AlInGa2PSb3 (Pm) by LDA (remark: doubtful: it includes the strain energy of another functional's geometry) => energy relative to the composition-weighted average of In2Ga2PSb3 and Al2Ga2PSb3 in their Amm2 forms 5.361 meV atom⁻¹